Calculated properties

hybrid DFT (HSE06) run on GaN, Li_Ga-Zn_Ga pair (remark: shallow levels aren't counted) finished: lowest stable charge = -3 e
r2SCAN+rVV10 run on SSe2 (No. 1) finished: energy of formation = 0.1 eV/atom
r2SCAN+rVV10 run on CaK2S4Sn (No. 121) finished: mean electron mass = 0.52 m_e
r2SCAN+U+rVV10 run on Cr3I7Se (No. 156) finished: net moment = 0.8 μB/atom